## amorphous Y$_{0.8}$Zr$_{0.2}$O$_{1.6}$ gate dielectric on 4H-SiC
dielectric-dependent PBE0 results
remark: a learned potential made the glass
calculated dielectric film band gap (E$_g$): 5.606 eV

## amorphous Si0.8Y0.2O1.63N0.18 on GaN
dielectric-dependent PBE0 results
remark: a learned potential made the glass
calculated dielectric film band gap (E$_g$): 7.560 eV

## amorphous Ti$_{0.9}$Be$_{0.1}$O$_{1.9}$ gate dielectric on GaN
dielectric-dependent PBE0 results
remark: a learned potential made the glass
calculated dielectric film band gap (E$_g$): 4.741 eV

## amorphous Hf0.6Sc0.4O1.8 on monolayer MoTe2
dielectric-dependent PBE0 results
remark: a learned potential made the glass; this method failed its lab check
calculated dielectric film band gap (E$_g$): 6.074 eV

## amorphous Be$_{0.7}$Hf$_{0.3}$O$_{1.3}$ gate dielectric on InGaAs$_2$
dielectric-dependent PBE0 results
remark: a learned potential made the glass; this method failed its lab check
calculated dielectric film band gap (E$_g$): 7.111 eV

## amorphous In$_{0.7}$Ti$_{0.3}$ON$_{0.43}$ gate dielectric on 4H-SiC
dielectric-dependent PBE0 results
remark: a learned potential made the glass
calculated dielectric film band gap (E$_g$): 2.446 eV